Calculated properties

Within r2SCAN+rVV10, CaAlSnH (P3m1) is found to have an E_f of -0.46 eV per atom.
Ga₂NP (P4̄m2, tetragonal) was studied in DFT (PBEsol), where its E_f equals -0.28 eV per atom.